Computed values

[r²SCAN] SrNi₂Ga₃ in Cmcm, no. 63: reflectivity at 450 nm = 45 %, reflectivity at 550 nm = 50 %, reflectivity at 633 nm = 49 %, reflectivity at 650 nm = 49 %
[HSE12] Ba₅Ca in Amm2, no. 38, neutral Ca-on-Ba antisite (Ca(Ba)) (site 1 of 5), 36-atom cell: electronic DOS in a window of about ±0.4 eV centered on the Fermi energy = 1.219 states/eV per atom
[r2SCAN with spin–orbit coupling] barium metavanadate (BaV₂O₆) in C2/m, no. 12, conduction electrons (remark: The electrons are so heavy that they may hop rather than move in bands, which the calculation assumes): S (300 K, doping 1e+18 cm⁻³) = -879 μV/K, S (300 K, doping 1e+19 cm⁻³) = -680 μV/K, S (300 K, doping 1e+20 cm⁻³) = -482 μV/K, S (300 K, doping 1e+21 cm⁻³) = -283 μV/K
[r²SCAN] Ba₂CdB₆O₁₂ in R-3, no. 148: stiffness coefficient c15 = 2.3 GPa
[r²SCAN] SrZn₃Al in I4mm, no. 107: resistivity–mean free path product along the worst axis = 12.7 ×10⁻¹⁶ Ω m²
[r2SCAN+rVV10] Cd(0001) bonded to Ta-terminated Ta₂B(001) (CuAl2 structure): work of separation = 2.57 J/m2, work of adhesion (capped at twice the metal surface energy) = 0.92 J/m2, contact angle θ = 0 deg, equilibrium interface separation deq = 2.53 Å
[HSE] Mg₄SnTe₅ in Imm2, no. 44: lattice constant a = 4.582 Å, unit-cell parameter b = 23.92 Å, lattice constant c = 6.536 Å, mass per unit volume = 3.958 g/cm3, mean NN distance = 2.821 Å, average bond length from Te to its 4 closest atoms = 2.863 Å
[HSE] ordered Ga₀.₅Al₁.₅O₃ in P-1, no. 2, native Al interstitial (Alᵢ): E(3+/+) - E_VBM = 3.97 eV, E_CBM - E(3+/+) = 1.83 eV
[r²SCAN] SmAuIn in P-62m, no. 189: mean atoms-in-molecules (AIM) basin volume for Sm = 19.4 Å^3, mean atoms-in-molecules (AIM) basin volume for Au = 28.2 Å^3, mean atoms-in-molecules (AIM) basin volume for In = 23.2 Å^3
[r²SCAN] CoRh₂Ge₄ in C2/m, no. 12: stiffness coefficient c46 = -5.0 GPa
[r2SCAN+rVV10] ordered Mg₀.₇₅Cd₀.₂₅Se in P-43m, no. 215: heat of formation = -1.27 eV/atom
[r2SCAN+rVV10] RbCdSb in P6₃/mmc, no. 194: me* (∥ ab) = 0.036 mₑ, electron mass parallel to the c-axis = 0.60 mₑ
[r2SCAN with spin–orbit coupling] YAlWO₆ in P-31c, no. 163, hole transport: highest power factor normalised by the relaxation time at 300 K = 21 ×10¹⁰ W/(m K² s), highest power factor normalised by the relaxation time at 600 K = 28 ×10¹⁰ W/(m K² s), highest power factor normalised by the relaxation time at 900 K = 30 ×10¹⁰ W/(m K² s)
[r²SCAN] Ta₂PdS₅ in C2/m, no. 12 (remark: metallic, and in good metals electrons carry most of the heat): B/G = 2.95, compressional wave velocity = 3.72 km s⁻¹, transverse wave speed cT = 1.80 km s⁻¹, mean acoustic wave velocity = 2.02 km s⁻¹, T_Debye = 224 K, amorphous limit of the lattice thermal conductivity = 0.57 W/m-K
[r2SCAN+rVV10] amorphous La35Al33Hf32 oxide (remark: a learned potential made the glass): harmonic specific heat at 100 K = 0.152 kJ/(kg K), harmonic specific heat at 150 K = 0.224 kJ/(kg K), harmonic specific heat at 200 K = 0.281 kJ/(kg K), harmonic specific heat at 250 K = 0.323 kJ/(kg K), harmonic specific heat at 300 K = 0.354 kJ/(kg K), harmonic specific heat at 400 K = 0.395 kJ/(kg K)
[r2SCAN+U] CaTi₂O₄ in Cmcm, no. 63, at 600 K: phonon thermal conductivity (κph) = 5.8 W/m-K, phonon thermal conductivity of the isotopically pure crystal = 5.8 W/m-K, polycrystalline lattice thermal conductivity (100 nm grain size) = 4.7 W/m-K, lattice contribution to the thermal diffusivity = 1.6 mm²/s, constant-volume heat capacity = 3.50 MJ/(m³ K), heat-capacity-weighted anharmonic phonon linewidth as a percentage of frequency = 3.2
[r2SCAN+rVV10] C₃H₁₄FGe₂InN₂O₇ in P-1, no. 2: heat of formation = -0.93 eV/atom
[r2SCAN with spin–orbit coupling] TeSeO₄ in Cc, no. 9, conduction electrons: highest power factor normalised by the relaxation time at 300 K = 17 ×10¹⁰ W/(m K² s), highest power factor normalised by the relaxation time at 600 K = 37 ×10¹⁰ W/(m K² s), highest power factor normalised by the relaxation time at 900 K = 54 ×10¹⁰ W/(m K² s)
[r²SCAN] RbLiTb₂S₄ in Cmcm, no. 63 (remark: 4f levels left out): theoretical bandgap energy = 2.26 eV
[r2SCAN+U] Mo₅O₁₂ in P2₁3, no. 198: average volume per atom = 19.1 Å3/atom
[HSE] HgZnPb2Bi4 in I-4: heat of formation = 0.12 eV/atom
[HSE] YTaC2 in R-3m: min. optical phonon freq. at Γ (imag. as negative) = 126.7 1/cm
[r2SCAN+rVV10] MnGaCr₂Te₆ in R3, no. 146: resistivity–mean free path product along the worst axis = 102 ×10⁻¹⁶ Ω m², degree of spin polarization of the current = 100 %
[HSE] TaNi₆In in P4/mmm, no. 123 (remark: without LO-TO splitting): highest phonon wavenumber at q = 0 (without LO–TO splitting) = 262 1/cm
[r2SCAN+rVV10] I4/mmm In(110) on C2/m HgCdO2(100): shortest nearest-neighbour distance across the interface = 2.20 Å, dipole potential step across the interface = -0.404 eV
[r2SCAN with spin–orbit coupling] silver thioarsenate (Ag₃AsS₄) in Pmn2₁, no. 31, conduction electrons (remark: The undoped crystal's own electrons and holes change the coefficient by 10 μV/K or more up to 10¹⁸ per cm³ at 900 K, and the second set's often at heavier doping and lower temperature too. Those values hang on the gap, and on giving electrons and holes the same relaxation time. r2SCAN usually makes a gap too narrow. HSE06 gives these bands a gap of 1.56 eV): peak τ-scaled power factor σS²/τ at 600 K under the constraint abs(S) ≥ 100 μV K⁻¹ = 4.3 ×10¹⁰ W/(m K² s), peak τ-scaled power factor σS²/τ at 900 K under the constraint abs(S) ≥ 100 μV K⁻¹ = 7.9 ×10¹⁰ W/(m K² s)
[r²SCAN] α-Ti₃C₂Si, substitutional Pt on the Ti site (Pt(Ti)) (3-fold site), 1 in 24: electronic DOS in a window of about ±0.4 eV centered on the Fermi energy = 0.326 states/eV per atom
[r²SCAN] SrMg₃TiN₄ in I4₁/a, no. 88: theoretical lowest direct bandgap = 3.19 eV
[r²SCAN] Sr4B2O6BrCl in P3m1: min. optical phonon freq. at Γ (imag. as negative) = 66.01 1/cm, direction-averaged optical dielectric constant = 2.888, static refractive index n(0) averaged over directions = 1.700, linear birefringence (e-ray index minus o-ray index) = -0.034
[r²SCAN] Ba2InBiP in P21/m, at 0.5 GPa: lattice constant a = 8.236 Å, unit-cell parameter b = 4.653 Å, lattice constant c = 10.23 Å, mass per unit volume = 5.689 g/cm3, mean NN distance = 2.872 Å, average Bi-site bond length (2 nearest neighbors) = 3.000 Å
[r²SCAN] LaRhGa in P4/nmm, no. 129: real relative permittivity (n² − k²) at 633 nm = 0.17, imaginary part of the relative permittivity at 633 nm = 21
[r2SCAN with HSE06 band edges] interface between HfC and diamond(110) (remark: this method failed its lab check): ΦBn = 4.20 eV, ΦBp = 1.10 eV